Calculated properties

| Compound | Space group | System | Theory | Remark | Result |
|---|---|---|---|---|---|
| C4H14CuK2N6O8 | P21/c | - | r2SCAN+rVV10 shifted to the HSE06 gap | - | onset of direct absorption at 1 per μm 5.90 eV; theoretical onset above band gap 1.64 eV; onset of direct absorption at 10 per μm 6.25 eV; direct absorption at 589 nm 0.00 per μm; efficiency of an ideal solar cell 0.5 μm thick by direct absorption 0.0 % |
| TaC contact on β-Ga2O3 (100) | - | - | r2SCAN with HSE06 band edges | this method failed its lab check | electron barrier 0.04 eV; hole barrier 4.14 eV |
| orthorhombic C11H10Cl2N4OZn | Fdd2, no. 43 | - | r2SCAN+rVV10 | - | energy above hull 191 meV/atom; cohesive energy 4.90 eV/atom; density 1.68 g/cm³ |
| rhombohedral InTe | R-3m, no. 166 | - | HSE06 | - | electronic permittivity 8.18; refractive index 2.86; birefringence 0.133; reflectance below the gap 0.232; electronic polarisability 12.1 Å³ per formula unit |
| orthorhombic ZrMnGe | Pnma, no. 62 | - | r2SCAN + SOC | - | orbital moments (spins along a, Zr) -0.005 μB |
| trigonal In2IrO6 | P312, no. 149 | - | r2SCAN | - | theoretical band gap 0.2 eV |
| triclinic Ta2Nb2AsP7 | P1, no. 1 | - | PBEsol | - | theoretical band gap 0.0 eV |
| tetragonal Ti5Ta2Co2Zn | P4/mbm, no. 127 | - | r2SCAN | - | nearest neighbours (Ti–Co) 2.36 Å; nearest neighbours (Ti–Zn) 2.67 Å; nearest neighbours (Ta–Co) 2.83 Å |
| monoclinic Ir2O2F3 | C2/c, no. 15 | - | r2SCAN | - | vibrational free energy (50 K) 67 meV/atom; vibrational free energy (100 K) 66 meV/atom; vibrational free energy (200 K) 57 meV/atom; vibrational free energy (298 K) 41 meV/atom; vibrational free energy (600 K) -45 meV/atom; vibrational free energy (1000 K) -213 meV/atom |
| cubic Cd3ZnTe4 | P-43m, no. 215 | positive charge carriers (holes) | HSE06 + SOC | - | highest power factor over relaxation time (300 K) 5.9 ×10¹⁰ W/(m K² s); highest power factor over relaxation time (600 K) 17 ×10¹⁰ W/(m K² s); highest power factor over relaxation time (900 K) 31 ×10¹⁰ W/(m K² s) |
| hexagonal RhZn2Ga(0001) surface | P63/mmc, no. 194 | 11.9 Å thick film | GAM | doubtful | work function 4.0 eV |
| Nb4V2Si5 | Ibam | - | r2SCAN | - | highest phonon frequency 461 cm-1; mean phonon frequency 263 cm-1; Debye temperature of the mean phonon frequency 504 K; widest phonon gap 0 cm-1; zero point energy 48.9 meV/atom; isochoric specific heat at 298 K 0.386 J/(g K) |
| monoclinic In2Ga4Sn3 | C2/m, no. 12 | - | r2SCAN | - | volume 24 Å³ per atom |
| monoclinic Li2V(CO3)2 | P21/c, no. 14 | - | HSE06 | - | theoretical least direct gap 4.12 eV |
| Mg30CoCrO32 | P4/mmm | - | r2SCAN+U | - | distance to the next valence band of its spin 0.07 eV; distance to the valence top of the other spin 0.72 eV |
| Ti2BN | Cmcm | (001) surface, 7.5 Å film | HSE06 | doubtful: it includes the strain energy of another functional's geometry | surface energy 3.1 J/m² |
| ferroelectric orthorhombic HfO2 | - | W on the Hf site (WHf) | r2SCAN | - | metastable transition level above valence band (-1/-2) 4.32 eV; metastable transition level above valence band (-2/-3) 4.25 eV |
| monoclinic Sc6SbAs5 | C2/m, no. 12 | - | r2SCAN | - | states at the Fermi level per eV per atom of its element (Sc 3d) 0.15; states at the Fermi level per eV per atom of its element (Sb 5s) 0.00; states at the Fermi level per eV per atom of its element (Sb 5p) 0.12; states at the Fermi level per eV per atom of its element (As 4s) 0.00; states at the Fermi level per eV per atom of its element (As 4p) 0.072 |
| orthorhombic LaIrSi2 | Cmcm, no. 63 | - | r2SCAN | - | permittivity at 633 nm (ε1) 0.11; permittivity at 633 nm (ε2) 15 |
| monoclinic LaCuTe2 | P21/c, no. 14 | - | HSE06 | - | theoretical band gap 1.2 eV |
| La2Ni2Zn | C2/c | - | r2SCAN | - | colour CIELAB (L*) 80; colour CIELAB (a*) 1; colour CIELAB (b*) -1; colour CIELAB (C*) 1 |
| orthorhombic KV2O4(IO3)3 | Ima2, no. 46 | - | revTPSS | - | energy of formation -1.2 eV per atom |
| tetragonal NiCu3 | I4/mmm, no. 139 | - | r2SCAN | - | shear modulus 64.0 GPa; Young's modulus 172 GPa; Poisson ratio 0.34; density 9.30 g/cm³; hydrostatic bulk modulus 180 GPa; universal anisotropy index 2.0 |
| Al2Si2O7 | C2/c | interstitial O | HSE06 | - | transition level above valence band (+1/0) 1.78 eV; transition level below conduction band (+1/0) 5.40 eV; transition level above valence band (0/-1) 3.18 eV; transition level below conduction band (0/-1) 4.01 eV; transition level above valence band (-1/-2) 3.78 eV; transition level below conduction band (-1/-2) 3.41 eV |